O3-NaRhO2, chlorine dopant on an oxygen site (Cl(O)) by r2SCAN with HSE06 band edges (remark: further charges may be stable) => transition level above valence band (+1/0) 2.11 eV, transition level below conduction band (+1/0) 1.11 eV
Se2S (C2), F on S's site by HSE06 hybrid DFT => transition level above valence band (+1/0) 0.50 eV, transition level below conduction band (+1/0) 1.55 eV, transition level above valence band (0/-1) 1.23 eV, transition level below conduction band (0/-1) 0.82 eV
monoclinic InGaZnO4 (P2/m, monoclinic), vacancy–hydrogen complex (V(Zn)–H(i)), an ordered alloy by r2SCAN meta-GGA (remark: the host may rearrange around v_Zn–H_i(+2); a lower state of v_Zn–H_i(+2) may be missing; the host may rearrange around v_Zn–H_i(+1)) => transition level above valence band (+2/+1) -0.26 eV
DyNbO4 (I41/a), interstitial Nb by DD-RSH-CAM (remark: 4f levels left out) => transition level above valence band (+5/+3) 3.50 eV, transition level below conduction band (+5/+3) 3.12 eV, transition level above valence band (+3/+2) 3.94 eV, transition level below conduction band (+3/+2) 2.68 eV, transition level above valence band (+2/+1) 4.07 eV, transition level below conduction band (+2/+1) 2.55 eV
hexagonal La2O3 (P-3m1, trigonal), hafnium–vacancy complex (Hf(La)–V(La)) by PBE0 => transition level above valence band (+1/0) 1.08 eV, transition level above valence band (0/-2) 2.06 eV, transition level above valence band (-2/-3) 5.44 eV
monoclinic TiGeO4 (P21/c, monoclinic), aluminum dopant on a titanium site (Al(Ti)) by r2SCAN with HSE06 band edges (remark: further charges may be stable) => transition level above valence band (0/-1) 0.41 eV, transition level below conduction band (0/-1) 2.81 eV
Ti2Rh2SbAs (Pm), S on As's site, site 1b at 0.12 0.5 0.87 by HSE06 hybrid DFT => transition level above valence band (+1/0) 1.24 eV, transition level below conduction band (+1/0) 0.26 eV
2H-MoS2 (P63/mmc), C on S's site next to Re on Mo's site by r2SCAN meta-GGA => transition level above valence band (+1/0) -0.07 eV, transition level above valence band (0/-1) 0.61 eV
3R-CuInO2, copper self-interstitial (Cu(i)) by r2SCAN with HSE06 band edges => transition level above valence band (+1/0) 1.59 eV, transition level below conduction band (+1/0) 0.10 eV
cubic Cd3BeTe4 (P-43m, cubic), nitrogen dopant on a tellurium site (N(Te)) by r2SCAN+rVV10 with HSE06 band edges => transition level above valence band (0/-1) 0.13 eV, transition level below conduction band (0/-1) 1.97 eV
petedunnite (CaZnSi2O6), cobalt dopant on a zinc site (Co(Zn)) by r2SCAN with HSE06 band edges (remark: further charges may be stable) => transition level above valence band (+1/0) 2.02 eV, transition level below conduction band (+1/0) 4.15 eV, transition level above valence band (0/-1) 5.40 eV, transition level below conduction band (0/-1) 0.78 eV
HfZrO4 (Pc), Al on Hf's site next to a vacancy of O, an ordered alloy by r2SCAN meta-GGA => transition level above valence band (+2/+1) 0.01 eV, transition level above valence band (+1/0) 3.22 eV, transition level above valence band (0/-1) 3.55 eV, transition level above valence band (-1/-3) 4.70 eV
orthorhombic BeSiN2, phosphorus dopant on a silicon site (P(Si)) by HSE06 hybrid DFT => transition level above valence band (+1/-1) 5.31 eV, transition level below conduction band (+1/-1) 1.19 eV, transition level above valence band (-1/-3) 6.19 eV, transition level below conduction band (-1/-3) 0.31 eV
hexagonal CaAgBi (P63mc, hexagonal), lithium dopant on a calcium site (Li(Ca)) by r2SCAN+rVV10 with HSE06 band edges => transition level above valence band (0/-1) 0.00 eV, transition level below conduction band (0/-1) 0.12 eV
orthorhombic CuScSb2S5 (Cmc21, orthorhombic), zirconium dopant on a scandium site (Zr(Sc)) by HSE06 hybrid DFT => transition level above valence band (+1/0) 1.56 eV, transition level below conduction band (+1/0) 0.01 eV
tetragonal In2TeSe2 (I41md, tetragonal), tellurium self-interstitial (Te(i)) by r2SCAN+rVV10 with HSE06 band edges (remark: further charges may be stable) => transition level above valence band (+2/0) 0.38 eV, transition level below conduction band (+2/0) 1.83 eV
orthorhombic PbZrO3 (Pbam, orthorhombic), fluorine dopant on an oxygen site (F(O)), site 4g at 0.2 0.9 0 by r2SCAN with HSE06 band edges (remark: further charges may be stable) => transition level above valence band (+1/-1) 3.56 eV, transition level below conduction band (+1/-1) 0.30 eV
tetragonal CaB2C2 (I4/mcm, tetragonal), phosphorus dopant on a carbon site (P(C)) by r2SCAN with HSE06 band edges => transition level above valence band (+1/0) 0.97 eV, transition level below conduction band (+1/0) 0.03 eV
2H-WSe2 (P63/mmc, hexagonal), chlorine–vacancy complex (Cl(Se)–V(W)) by r2SCAN meta-GGA (remark: Cl_Se–v_W(-3) may not be converged; at or just beyond a band edge in HSE06) => transition level above valence band (-2/-3) 1.24 eV
tetragonal AgCuCdSiTe4 (I-4, tetragonal), vacancy on the silver sublattice (V(Ag)) by r2SCAN+rVV10 with HSE06 band edges => transition level above valence band (0/-1) 0.04 eV, transition level below conduction band (0/-1) 1.13 eV
BiIn3S4 (Cc), interstitial H by HSE06 hybrid DFT => transition level above valence band (+1/0) 1.19 eV, transition level below conduction band (+1/0) 0.01 eV
tetragonal BaAl2Te4 (P4/nbm, tetragonal), vacancy on the barium sublattice (V(Ba)) by r2SCAN+rVV10 with HSE06 band edges => transition level above valence band (-1/-2) 0.71 eV, transition level below conduction band (-1/-2) 1.55 eV
cubic Rb2PtCl6 (Fm-3m, cubic), vacancy on the platinum sublattice (V(Pt)) by HSE06 hybrid DFT => transition level above valence band (-1/-2) 2.77 eV, transition level below conduction band (-1/-2) 0.39 eV
MgCdTe2 (Pmc21), interstitial Te by r2SCAN+rVV10 with HSE06 band edges (remark: further charges may be stable) => transition level above valence band (+2/+1) 0.17 eV, transition level below conduction band (+2/+1) 2.25 eV, transition level above valence band (+1/0) 0.48 eV, transition level below conduction band (+1/0) 1.93 eV, transition level above valence band (0/-2) 2.27 eV, transition level below conduction band (0/-2) 0.14 eV
orthorhombic Na2LuMoO4(PO4) (Ibca, orthorhombic), hydrogen interstitial (H(i)) by HSE06 hybrid DFT => transition level above valence band (+1/0) 4.42 eV, transition level below conduction band (+1/0) 1.29 eV, transition level above valence band (0/-1) 4.79 eV, transition level below conduction band (0/-1) 0.92 eV
LaS2 (Pnma), F on S's site, site 4c at 0.1 0.25 0.66 by r2SCAN with HSE06 band edges => transition level above valence band (+1/-1) 0.90 eV, transition level below conduction band (+1/-1) 0.40 eV
tetragonal PrOBr (P4/nmm, tetragonal), vacancy on the oxygen sublattice (V(O)) by r2SCAN+rVV10 with HSE06 band edges (remark: further charges may be stable; 4f levels left out) => transition level above valence band (+2/+1) 2.60 eV, transition level below conduction band (+2/+1) 2.93 eV, transition level above valence band (+1/0) 3.65 eV, transition level below conduction band (+1/0) 1.87 eV
orthorhombic CuHgSeBr (Pmma, orthorhombic), oxygen dopant on a bromine site (O(Br)), site 2e at 0.25 0 0.49 by HSE06 hybrid DFT (remark: further charges may be stable) => transition level above valence band (0/-1) 0.58 eV, transition level below conduction band (0/-1) 1.23 eV
rhombohedral CdGa4P4S (R3m, rhombohedral), silicon dopant on a gallium site (Si(Ga)), site 3a at 0 0 0.4 by r2SCAN with HSE06 band edges => transition level above valence band (+1/0) 2.34 eV, transition level below conduction band (+1/0) 0.02 eV
cubic In2O3, carbon–titanium complex (C(O)–Ti(In)) by HSE06 hybrid DFT (remark: C_O–Ti_In(+7) has rearranged away from the named sites; the host may rearrange around C_O–Ti_In(+7); C_O–Ti_In(+7) may not be converged; the host may rearrange around C_O–Ti_In(+5); C_O–Ti_In(+5) may not be converged) => transition level above valence band (+7/+5) 1.15 eV, transition level below conduction band (+7/+5) 1.45 eV
monoclinic AgAlGe2O6 (C2/c, monoclinic), antisite aluminum on the germanium sublattice (Al(Ge)) by DD-RSH-CAM (remark: further charges may be stable) => transition level above valence band (0/-1) 1.72 eV, transition level below conduction band (0/-1) 3.81 eV
BaZnPF (P4/nmm), C on P's site by HSE06 hybrid DFT (remark: further charges may be stable) => transition level above valence band (0/-1) 0.64 eV, transition level below conduction band (0/-1) 0.58 eV